Simulation summary

Calculations on Ni₈PtPd₃ (space group C2/m) with EAM (force field) yield a cell volume (Z = 2) of 293.4 Å³. Calculations on Al₂Pt₂AgLa (space group Cccm) with r2SCAN meta-GGA yield a cell volume (Z = 4) of 451.7 Å³ and a volume per atom of 18.82 Å³. Calculations on ZrLu₂SbO₄ (space group P4/mmm) with r2SCAN meta-GGA yield a cell volume (Z = 1) of 123.4 Å³. Calculations on Mo₃Mn₂MgO₁₂ (space group P2/c) with r²SCAN+U yield a cell volume of 405.4 Å³, a number of atoms in the cell of 36 and a volume per atom of 11.26 Å³. With CHGNet 0.3.0 (machine-learned potential), we obtain for Ti2Ta2NbVC6 (space group Amm2) a cell volume of 256.4 Å³ and a number of atoms in the cell of 24. Calculations on YPdZn (space group Cmcm) with r2SCAN meta-GGA yield a cell volume of 232.9 Å³, a number of atoms in the cell of 12 and a volume per atom of 19.41 Å³. Calculations on CrTiAs (space group P6̄2m) with r2SCAN meta-GGA yield a cell volume of 134.4 Å³ and a number of atoms in the cell of 9. Calculations on In₂SbBi (space group P4̄m2) with DFT-LDA yield a cell volume (4 atoms) of 140.0 Å³. Calculations on CaTaNbRu3 (space group I4/mmm) with r2SCAN meta-GGA yield a cell volume (Z = 4) of 412.9 Å³. With HSE06 hybrid DFT, we obtain for CoUP₂ (space group P4/nmm) (remark: doubtful) a cell volume of 129.7 Å³, a number of formula units Z of 2 and a volume per atom of 16.21 Å³. Calculations on ThNiC (space group P42/mmc) with r2SCAN meta-GGA yield a cell volume of 100.0 Å³ and a number of atoms in the cell of 6. Calculations on ordered Y₂S₀.₅Te₂.₅ (space group C2/m) with HSE06 hybrid DFT yield a cell volume of 660.3 Å³ and a number of atoms in the cell of 20. With DFT (PBEsol), we obtain for Hf₇TaN₄ (space group P3m1) a cell volume (12 atoms) of 178.8 Å³ and a volume per atom of 14.90 Å³. With r2SCAN meta-GGA, we obtain for Rh₂O₃ (space group R3̄c) a cell volume (hexagonal axes, 30 atoms) of 317.4 Å³ and a volume per atom of 10.58 Å³. With PET-OMat-S (machine-learned potential), we obtain for In₄BNSb₄ (space group R3m) a cell volume (hexagonal axes) of 844.6 Å³, a number of atoms in the cell of 30 and a volume per atom of 28.15 Å³. Calculations on Ag with DFT (PBEsol) yield a cell volume (4 atoms) of 66.46 Å³. Calculations on Al₅Fe₇Y₆ (space group R3̄m) with r2SCAN meta-GGA yield a cell volume (hexagonal axes, Z = 3) of 987.7 Å³. Calculations on Rb4ZnCdSiSn (space group Cm) with DFT (PBEsol) yield a cell volume of 586.2 Å³ and a number of formula units Z of 2. With r²SCAN+rVV10, we obtain for CsAuCd2P2 (space group C2/m) a cell volume (Z = 4) of 651.8 Å³. Calculations on AgRbH₂I₄ (space group I222) with MACE-MPA-0 (machine-learned potential) yield a cell volume (16 atoms) of 580.5 Å³. Calculations on HfSiTe₄ (space group P2₁/m) with r²SCAN+rVV10 yield a cell volume (Z = 2) of 376.8 Å³. Calculations on AlPtMo₃Nb₃ (space group Pmm2) with DFT (PBEsol) yield a cell volume (Z = 1) of 127.6 Å³. With DFT (PBEsol), we obtain for δ-TaN (space group Fm3̄m) a cell volume (Z = 4) of 83.94 Å³. With rev-vdW-DF2, we obtain for ScTlSe₂ (space group R3̄m) a cell volume (hexagonal axes, Z = 3) of 312.8 Å³. With r2SCAN meta-GGA, we obtain for La2Co2Ga (space group P4/mbm) a cell volume (Z = 2) of 214.2 Å³. Calculations on TaW₃ (space group P4/mmm) with DFT-LDA yield a cell volume of 63.11 Å³ and a number of formula units Z of 1. Calculations on ZrLuYP₃ (space group Cmcm) with r2SCAN meta-GGA yield a cell volume of 494.0 Å³ and a number of formula units Z of 4. With r²SCAN+rVV10, we obtain for Y₂Ca₂LiAsS₄ (space group C2/m) a cell volume (Z = 2) of 449.0 Å³ and a volume per atom of 22.45 Å³. Calculations on NbPb₂ScO₆ (space group Pmm2) with r2SCAN meta-GGA yield a cell volume of 139.2 Å³, a number of atoms in the cell of 10 and a volume per atom of 13.92 Å³. With r2SCAN meta-GGA, we obtain for AgIrS2 (space group P2/c) a cell volume (8 atoms) of 152.2 Å³ and a volume per atom of 19.02 Å³. With DFT (PBEsol), we obtain for AlGa₂Li₃S₅O (space group Cm) a cell volume of 360.0 Å³ and a number of formula units Z of 2. With PET-OMat-S (machine-learned potential), we obtain for GeO₂ (space group C222₁) a cell volume of 406.6 Å³, a number of formula units Z of 8 and a volume per atom of 16.94 Å³.